r2SCAN+U+rVV10 run on MnTl₂CsBr₈ [#10] finished: local magnetic moment on Mn = 3.72 Bohr magnetons